Computed values

| crystal | symmetry | functional | result |
|---|---|---|---|
| Ru<sub>2</sub>MnGa | P4/mmm, No. 123 | r²SCAN | ρλ along the worst axis 10.8 ×10⁻¹⁶ Ω m² |
| Ni<sub>5</sub>Zn | Cmmm, No. 65 | r²SCAN | ρλ along the worst axis 9.30 ×10⁻¹⁶ Ω m²; degree of spin polarization of the current 61 % |
| Cu<sub>2</sub>AuInS<sub>4</sub> | I-42m, No. 121 | r²SCAN | ρλ along the worst axis 18.8 ×10⁻¹⁶ Ω m² |
| MgAl<sub>3</sub>Ge<sub>3</sub> | R-3, No. 148 | r²SCAN | ρλ along the worst axis 28.8 ×10⁻¹⁶ Ω m² |
| MnPdPt<sub>2</sub> | P4/mmm, No. 123 | r²SCAN | ρλ along the worst axis 8.55 ×10⁻¹⁶ Ω m²; degree of spin polarization of the current 21 % |
| Ga3Ge | I4/mmm | r²SCAN | ρλ along the worst axis 6.33 ×10⁻¹⁶ Ω m² |
| Ni<sub>4</sub>PtGa | Imma, No. 74 | r²SCAN | ρλ along the worst axis 17.3 ×10⁻¹⁶ Ω m²; degree of spin polarization of the current 55 % |
| Eu<sub>2</sub>Ni<sub>4</sub>GeSi<sub>3</sub> | P4mm, No. 99 | r²SCAN | ρλ along the worst axis 17.8 ×10⁻¹⁶ Ω m² |
| Sr<sub>8</sub>RhAg<sub>2</sub> | C2/m, No. 12 | r2SCAN+rVV10 | ρλ along the worst axis 61.1 ×10⁻¹⁶ Ω m²; degree of spin polarization of the current -31 % |
| AgSn | P2<sub>1</sub>/m, No. 11 | r²SCAN | ρλ along the worst axis 12.5 ×10⁻¹⁶ Ω m² |
| EuAg<sub>4</sub>Sb<sub>2</sub> | R-3m, No. 166 | r²SCAN | ρλ along the worst axis 37.8 ×10⁻¹⁶ Ω m²; degree of spin polarization of the current 16 % |
| HfTaNb<sub>2</sub>C<sub>4</sub> | P2/m, No. 10 | r²SCAN | ρλ along the worst axis 11.0 ×10⁻¹⁶ Ω m² |
| MoGaB | Cmcm, No. 63 | r²SCAN | ρλ along the worst axis 46.8 ×10⁻¹⁶ Ω m² |
| W7Mo | R-3m | r²SCAN | ρλ along the worst axis 9.82 ×10⁻¹⁶ Ω m² |
| TaMoCo<sub>6</sub> | P-6m2, No. 187 | r²SCAN | ρλ along the worst axis 21.3 ×10⁻¹⁶ Ω m² |
| Ta<sub>2</sub>Se | C2/m, No. 12 | r²SCAN | ρλ along the worst axis 28.8 ×10⁻¹⁶ Ω m² |
| In<sub>2</sub>Bi | Immm, No. 71 | r2SCAN+rVV10 | ρλ along the worst axis 14.9 ×10⁻¹⁶ Ω m² |
| Ba<sub>4</sub>AlSi<sub>3</sub> | Pmm2, No. 25 | r²SCAN | ρλ along the worst axis 317 ×10⁻¹⁶ Ω m²; degree of spin polarization of the current 0.0 % |
| La3Cu3Al8 | Immm | r²SCAN | ρλ along the worst axis 42.4 ×10⁻¹⁶ Ω m² |
| CoTi<sub>2</sub>S<sub>4</sub> | C2/m, No. 12 | r²SCAN | ρλ along the worst axis 81.3 ×10⁻¹⁶ Ω m² |
| Sc<sub>5</sub>TiAs<sub>6</sub> | C2/m, No. 12 | r²SCAN | ρλ along the worst axis 30.9 ×10⁻¹⁶ Ω m² |
| ZrV<sub>2</sub>Al<sub>5</sub> | I4/mmm, No. 139 | r²SCAN | ρλ along the worst axis 32.4 ×10⁻¹⁶ Ω m² |
| Y<sub>8</sub>C<sub>3</sub>OSe<sub>4</sub> | R-3m, No. 166 | r²SCAN | ρλ along the worst axis 32.1 ×10⁻¹⁶ Ω m² |
| NbCrGe | P-62m, No. 189 | r²SCAN | ρλ along the worst axis 36.9 ×10⁻¹⁶ Ω m²; degree of spin polarization of the current -11 % |
| TiCrPd<sub>6</sub> | P4/mmm, No. 123 | r²SCAN | ρλ along the worst axis 19.0 ×10⁻¹⁶ Ω m² |
| ScCu5Ga2 | P4/mmm | r²SCAN | ρλ along the worst axis 16.9 ×10⁻¹⁶ Ω m² |
| Hf3Pd12Bi | P4/mmm | r²SCAN | ρλ along the worst axis 144 ×10⁻¹⁶ Ω m² |
| Sr<sub>2</sub>Pd<sub>2</sub>Cu<sub>15</sub> | R-3m, No. 166 | r²SCAN | ρλ along the worst axis 15.6 ×10⁻¹⁶ Ω m² |
| RhPd<sub>4</sub>Cu<sub>5</sub> | P4/mmm, No. 123 | r²SCAN | ρλ along the worst axis 12.9 ×10⁻¹⁶ Ω m²; degree of spin polarization of the current 33 % |
| BaPtZnSn<sub>2</sub> | P4/nmm, No. 129 | r²SCAN | ρλ along the worst axis 34.5 ×10⁻¹⁶ Ω m² |
| HfNiCuAl | P6<sub>3</sub>mc, No. 186 | r²SCAN | ρλ along the worst axis 23.6 ×10⁻¹⁶ Ω m² |
| Sm2Mo2C3 | C2/m | r²SCAN | ρλ along the worst axis 30.4 ×10⁻¹⁶ Ω m² |